DFT results

hybrid DFT (HSE06) run on In2Ba4Te2Se5 in P4/mbm, #127 finished: calculated Eg = 2.7 eV
DFT (r2SCAN) run on NiScAs in P6_3/mmc, #194 finished: theoretical density = 6.25 g/cm^3, energy above the convex hull of competing phases = 33 meV per atom, atomization energy per atom = 4.91 eV per atom, DOS at EF = 0.30 per eV per atom
r²SCAN shifted to the HSE06 gap run on Pm6ReO12 in R-3 (remark: 4f levels left out) finished: calculated blueshift of the absorption onset from the bandgap = 0.09 eV, direct absorption edge (α = 10 μm⁻¹) = 3.93 eV, α at 589 nm (direct transitions only) = 0.00 per μm, theoretical maximum power conversion efficiency of a 0.5 μm thick solar cell from direct absorption = 7.5 %
r²SCAN+rVV10 shifted to the HSE06 gap run on Na2InCl5 in Cmcm finished: RI (long-wavelength limit) = 1.66, optical dielectric constant = 2.74, optical constant n at 589 nm = 1.69, static electronic birefringence = 0.038, birefringence (λ = 589 nm) = 0.043, Abbe number (νd) = 32
SG4 run on Zn7Rh in Fm-3m, #225 finished: longitudinal wave velocity of the polycrystalline aggregate = 4.653 km s⁻¹, shear sound speed (polycrystalline) = 2.286 km s⁻¹, Debye temperature (elastic) = 320.1 K
hybrid DFT (HSE06) run on YScO2(O2) in Cm, C on O's site, site 2a at 0.78 0 0.66 (remark: further charges may be stable) finished: (0/2+) defect level above the top of the valence band = 3.17 eV, (0/2+) defect level below the bottom of the conduction band = 2.28 eV, (-/0) defect level above the top of the valence band = 3.84 eV, (-/0) defect level below the bottom of the conduction band = 1.61 eV, (2-/-) defect level above the top of the valence band = 3.99 eV, (2-/-) defect level below the bottom of the conduction band = 1.46 eV
HSE06+SOC run on Al0.8125Ga0.1875As0.0625Sb0.9375/indium arsenide on GaSb(001) finished: CBO (second layer − the first layer) = -1.402 eV, VBO (first layer − the second layer) = 0.233 eV, calculated band gap of the first layer = 1.432 eV, calculated band gap of the second layer = 0.263 eV
DFT (r2SCAN) run on Ti5NbGa3 in P63/mcm finished: absolute value of the nuclear quadrupole coupling constant of gallium = 9.24 MHz, highest zero-field quadrupole resonance frequency of the Ga nuclei = 4.67 MHz
DFT (r2SCAN) run on GaAu8Y2 in Immm, #71 finished: CIELAB lightness L* = 84, a* (CIELAB colour) = -1, yellowness (b*) = 6, CIELAB chroma C* = 6
LAK run on HfPdCuGe2 in I-4m2 (remark: doubtful: it includes the strain energy of another functional's geometry) finished: ΔHf = -0.3 eV per atom
r²SCAN+rVV10 run on La2RhAs2 in P63/mmc finished: mean La Bader volume = 22.3 Å3, mean Rh Bader volume = 21.5 Å3, mean As Bader volume = 29.0 Å3
DFT (r2SCAN) run on GaNbO4 in C2/m finished: mh* along b = 1.3 m_0, hole mass 5° off the a-axis = 14 m_0, m* of holes at 5° from the normal to (001) = 20 m_0
DFT (r2SCAN) run on ordered Hf0.8Ti0.2N in I4/m, #87 finished: ⟨q_Bader⟩(Hf) = 2.08 e, ⟨q_Bader⟩(Ti) = 1.63 e, ⟨q_Bader⟩(N) = -1.99 e
DFT (r2SCAN) run on tetragonal dimanganese boride (remark: In frozen waves, with the same functional and other k-points, the mode nearest to the one at 592 cm⁻¹ lies at 619, so that frequency is doubtful) finished: pressure coefficient dω/dp of the highest optical phonon = 3.5 cm-1/GPa, γi of the highest-frequency mode = 1.33, minimum phonon Gruneisen parameter with a low-frequency cutoff of 50 cm-1 = 0.91, K = 222 GPa
r²SCAN with HSE06 band edges run on double perovskite YSr2SbO6, substitutional N on the O site (N(O)), Wyckoff 4e, x = 0.27, y = 0.7, z = 0.04 finished: (0/+) defect level above the top of the valence band = 1.52 eV, (0/+) defect level below the bottom of the conduction band = 4.25 eV, (-/0) defect level above the top of the valence band = 2.52 eV, (-/0) defect level below the bottom of the conduction band = 3.26 eV
hybrid DFT (HSE06) run on TaLiO2 in P6_3/mmc, #194 finished: calculated lowest direct bandgap = 2.71 eV, calculated Eg^SOC = 2.47 eV
r²SCAN with HSE06 band edges run on SrBa2SeO6 in Fm-3m, #225, substitutional K on the Ba site (K(Ba)) (remark: further charges may be stable) finished: (-/0) defect level above the top of the valence band = 0.85 eV, (-/0) defect level below the bottom of the conduction band = 3.72 eV
PET-OMAD-S (machine-learned potential) run on tetragonal SiS2 in I-42d finished: B0 = 24 GPa
DFT (r2SCAN) run on Pd2UGe2(101) in I4/mmm, #139, U-terminated, with Pd beneath and, on the other side, Pd-terminated, with Ge beneath finished: mean surface excess energy per unit area = 1.36 J/m2, mean tensile surface stress τ (in-plane average) = 0.8 N/m
r²SCAN+rVV10 run on C20H12FeN8Pd in P-1, #2 finished: B0 = 25 GPa
r²SCAN+rVV10 run on Bi4Ag2Ba3 in C2/m, #12 finished: dNN(Ag–Bi) = 2.89 Å, dNN(Ba–Ag) = 3.51 Å, dNN(Ba–Bi) = 3.60 Å
DD-RSH-CAM run on tetragonal barium metatitanate, substitutional Mo on the Ba site (Mo(Ba)) (remark: By its imaginary polar vibration the perfect crystal would distort at 0 K, and these numbers are for the undistorted form) finished: spectral width of the emission at T = 300 K (e⁻ capture, initial q = +4) = 0.78 eV
HSE06 with spin-orbit coupling where it matters, averaged at 300 K, over all directions run on PtS (platinous sulfide) in P4_2/mmc, #131, carriers: holes finished: average hole effective mass (HSE06) = 0.57 m_0
DFT (r2SCAN) run on YAlCO in P63mc finished: calculated Eg = 1.7 eV